[r2SCAN+rVV10] a-In0.09As0.4Se0.51 (remark: a learned potential made the glass; this method failed its lab check; its conductivities tend to be low): Allen-Feldman thermal conductivity at 300 K = 0.166 W/(m K), thermal diffusivity at 300 K = 0.118 mm²/s
[r2SCAN+rVV10] amorphous Hf63Ti20La17 oxide (remark: a learned potential made the glass; this method failed its lab check; its conductivities tend to be low): Allen-Feldman thermal conductivity at 300 K = 0.795 W/(m K), thermal diffusivity at 300 K = 0.324 mm²/s